DFT results

| Compound | Symmetry | Method | Result |
|---|---|---|---|
| tetragonal SnIn3 | I4/mmm, tetragonal | PBE+D3(BJ) | unit cell volume 213.7 Å³; number of atoms in the cell 8 |
| CaGe(SO4)3 | R3c | r2SCAN | unit cell volume (hexagonal axes, Z = 6) 1367 Å³; volume per atom 13.40 Å³ |
| monoclinic BiTl2P2S7 | C2/c, monoclinic | r2SCAN+rVV10 | unit cell volume 2434 Å³; number of atoms in the cell 96 |
| orthorhombic Rh2SrB2 | Fddd, orthorhombic | r2SCAN | unit cell volume 603.2 Å³; number of formula units Z 8 |
| trigonal Ti5TaC4Si2 | P-3m1, trigonal | PET-OMat-S (machine-learned potential) | unit cell volume 147.3 Å³; number of atoms in the cell 12 |
| monoclinic MoTi2GeSi5 | C2, monoclinic | LDA | unit cell volume 245.9 Å³; number of formula units Z 2 |
| monoclinic Co2Al2WTi | Pm, monoclinic | PET-OMat-S (machine-learned potential) | unit cell volume 161.0 Å³; number of atoms in the cell 12 |
| ε-copper(I) antimonide | - | r2SCAN | unit cell volume 116.8 Å³; number of atoms in the cell 8; volume per atom 14.60 Å³ |
| beta-strontium carbodiimide | - | MACE-MPA-0 (machine-learned potential) | unit cell volume (hexagonal axes) 211.8 Å³; number of formula units Z 3 |
| orthorhombic In5As3SO2 | Pmm2, orthorhombic | MACE-MPA-0+D3(BJ) (machine-learned potential) | unit cell volume 287.2 Å³; number of atoms in the cell 11; volume per atom 26.11 Å³ |
| orthorhombic Al5P2Bi3 | Imm2, orthorhombic | r2SCAN | unit cell volume 535.4 Å³; number of formula units Z 2; volume per atom 26.77 Å³ |
| orthorhombic C2H2N2S | Pnma, orthorhombic | r2SCAN+rVV10 | unit cell volume 386.6 Å³; number of formula units Z 4 |
| tetragonal Cu2SrAs2 | I4/mmm, tetragonal | r2SCAN | unit cell volume (Z = 2) 191.9 Å³ |
| NiAs-type IrSb | - | r2SCAN | unit cell volume (4 atoms) 78.16 Å³; volume per atom 19.54 Å³ |
| rhombohedral GaCu2Ba | R-3m, rhombohedral | PET-OMAD-S (machine-learned potential) | unit cell volume (hexagonal axes, 12 atoms) 262.8 Å³ |
| orthorhombic ordered YSi0.5Ge0.5 | Amm2, orthorhombic | PBEsol | unit cell volume (8 atoms) 172.1 Å³ |